Computed values

DFT (r2SCAN) run on tetragonal PdTl2BrCl5 (I4mm) finished: volume of the conventional unit cell = 483.4 Å³, number of atoms in the cell = 18
PET-OMat-S (machine-learned potential) run on TaNb2TiCo8 (P3m1) finished: unit cell volume = 150.5 Å³, number of formula units Z = 1
PET-OMat-S (machine-learned potential) run on CrMnB8 (C2/m) finished: unit cell volume = 146.8 Å³, number of atoms in the cell = 20
DFT-PBEsol run on Ti5Co (Cmmm) finished: unit cell volume (Z = 2) = 181.5 Å³
PET-OMAD-S+D3(BJ) (machine-learned potential) run on hexagonal SiO2 (P6222) finished: cell volume V (9 atoms) = 123.5 Å³
r2SCAN+rVV10 run on BaLuAgTe3 (Cmcm) finished: cell volume = 751.0 Å³, number of atoms in the cell = 24, volume per atom = 31.29 Å³
hybrid DFT (HSE06) run on hexagonal Y5Sn3 (P63/mcm) finished: volume of the conventional unit cell (Z = 2) = 455.7 Å³
hybrid DFT (HSE06) run on cubic NaAgSe (F-43m) finished: unit-cell volume (Z = 4) = 278.8 Å³
r2SCAN+SOC run on orthorhombic Ca2PtZn (Amm2) finished: cell volume = 194.6 Å³, number of formula units Z = 2
DFT-PBEsol run on tetragonal Al2PAs (P-4m2) finished: volume of the unit cell (4 atoms) = 86.63 Å³
DFT-PBEsol run on cubic TaGe (F-43m) finished: volume of the unit cell (8 atoms) = 194.1 Å³, volume per atom = 24.26 Å³
OFR2 run on MgCoNiIn (F-43m) (remark: doubtful) finished: unit cell volume (16 atoms) = 225.5 Å³, volume per atom = 14.10 Å³